Formula	Symmetry	Theory	Net magnetic moment [μB per formula unit]
ZnCN2	P63/mmc	r2SCAN	0.00
PdCa3As2	Pnma	r²SCAN+rVV10	0.00